AM05 gives MoZn6 (Fm-3m) an electronic DOS in a window of about ±0.2 eV centered on the Fermi energy of 0.731 states/eV per atom.
r2SCAN gives a (001)-oriented YNi4As2 surface (P42/mnm) (thickness t = 5.6 Å) an electronic DOS in a window of about ±0.2 eV centered on the Fermi energy of 0.895 states/eV per atom.
r2SCAN gives CaLiSn (I4/mmm) (on the lattice of CaLiBi) (remark: doubtful) an electronic DOS in a window of about ±0.2 eV centered on the Fermi energy of 0.643 states/eV per atom.
HSE06 gives SnGe (R-3m) (at 1 GPa) an electronic DOS in a window of about ±0.2 eV centered on the Fermi energy of 0.103 states/eV per atom.
HSEsol gives a (11-20)-oriented Mg2Au4AgAl surface (R-3m) (thickness t = 9.1 Å) an electronic DOS in a window of about ±0.2 eV centered on the Fermi energy of 0.268 states/eV per atom.
HISS+SOC gives La2Pd2AlInGa4 (Pmm2) an electronic DOS in a window of about ±0.2 eV centered on the Fermi energy of 0.338 states/eV per atom.
r2SCAN predicts that a (10-10)-oriented Nb2PtAl3 surface (P63/mmc) (thickness t = 4.5 Å) has an electronic DOS in a window of about ±0.2 eV centered on the Fermi energy of 0.932 states/eV per atom.
PBEsol gives Mn3Ni2 (P4/mmm) (remark: doubtful) an electronic DOS in a window of about ±0.2 eV centered on the Fermi energy of 0.862 states/eV per atom, a spin polarisation near the Fermi level of -19.54 %, a maximum local spin moment of 3.422 Bohr magnetons, a MAE (positive for easy axis) of 0.019 meV atom⁻¹, a MAE per unit volume (positive for easy-axis anisotropy) of 0.267 MJ/m³ and an orbital moment m_orb of the most strongly magnetic element of 0.012 Bohr magnetons.
r2SCAN+SOC predicts that a (100)-oriented ScZrAl surface (I4mm) (thickness t = 11.0 Å) has an electronic DOS in a window of about ±0.2 eV centered on the Fermi energy of 0.954 states/eV per atom.
MS-B86bl gives a (11-20)-oriented Mg4RhPd2Au surface (R-3m) (thickness t = 11.1 Å) an electronic DOS in a window of about ±0.2 eV centered on the Fermi energy of 0.370 states/eV per atom.
LDA predicts that IrNiCu4 (P4/mmm) has an electronic DOS in a window of about ±0.2 eV centered on the Fermi energy of 0.766 states/eV per atom.
PBEsol predicts that Au2AgZn4 (R-3m) has an electronic DOS in a window of about ±0.2 eV centered on the Fermi energy of 0.263 states/eV per atom, an isotropic shear modulus μ (Hill approximation) of 23.46 GPa, a polycrystalline Young's modulus (Hill) of 65.79 GPa, an elastic stiffness constant C11 of 165.4 GPa, an elastic stiffness constant C12 of 110.4 GPa and an elastic stiffness constant C13 of 79.33 GPa.
LDA predicts that Mn8Sn (I4/mmm) (+2% uniaxial strain along [001], other dimensions held) has an electronic DOS in a window of about ±0.2 eV centered on the Fermi energy of 1.239 states/eV per atom.
SCAN+rVV10 predicts that KReF6 (Fm-3m) (remark: doubtful: the average over energy may be far from the value at the Fermi level itself, and can even change the other way) has an electronic DOS in a window of about ±0.2 eV centered on the Fermi energy of 1.015 states/eV per atom.
MGGAC gives Ga2Se2Te (R-3m) ((0001) biaxial strain, ε = -0.5%) an electronic DOS in a window of about ±0.2 eV centered on the Fermi energy of 0.221 states/eV per atom.
TASK predicts that a (10-10)-oriented LuIrAl surface (P-62m) (thickness t = 17.9 Å) has an electronic DOS in a window of about ±0.2 eV centered on the Fermi energy of 0.541 states/eV per atom.
r2SCAN gives W3Si2 (P4/mbm) an electronic DOS in a window of about ±0.2 eV centered on the Fermi energy of 0.446 states/eV per atom.
r2SCAN predicts that a (110)-oriented Pt3AuZn4 surface (P4/mmm) (thickness t = 10.1 Å) (remark: doubtful) has an electronic DOS in a window of about ±0.2 eV centered on the Fermi energy of 0.366 states/eV per atom.
HSE06+D3(BJ) predicts that HfPbSe3Te (P3m1) (+2.4% biaxial strain in the (0001) plane, other dimensions held) has an electronic DOS in a window of about ±0.2 eV centered on the Fermi energy of 0.086 states/eV per atom, an E_strained − E_unstrained of 11.35 meV atom⁻¹ and a mean in-plane stress (negative in compression) of 2.725 GPa.
HISS+SOC predicts that β-Sn (ε = +3% along [110], all other strain components zero) has an electronic DOS in a window of about ±0.2 eV centered on the Fermi energy of 0.424 states/eV per atom and an average Fermi velocity of 14.08 10⁵ m/s.
PBEsol predicts that GaSc2B2P4N (Imm2) has an electronic DOS in a window of about ±0.2 eV centered on the Fermi energy of 0.158 states/eV per atom.
SOGGA predicts that CuSn (P6/mmm) has an electronic DOS in a window of about ±0.2 eV centered on the Fermi energy of 0.387 states/eV per atom.
PBEsol predicts that HfZrNi4Al2 (P-6m2) has an electronic DOS in a window of about ±0.2 eV centered on the Fermi energy of 0.671 states/eV per atom, an isotropic shear modulus μ (Hill approximation) of 70.91 GPa, a polycrystalline Young's modulus (Hill) of 186.2 GPa, an elastic stiffness constant C11 of 269.5 GPa, an elastic stiffness constant C12 of 121.8 GPa and an elastic stiffness constant C13 of 112.9 GPa.
LDA predicts that Sc2MnNi (P4/mmm) has an electronic DOS in a window of about ±0.2 eV centered on the Fermi energy of 0.917 states/eV per atom, an average Fermi velocity of 2.653 10⁵ m/s, a spin polarisation near the Fermi level of -60.25 % and a maximum local spin moment of 1.172 Bohr magnetons.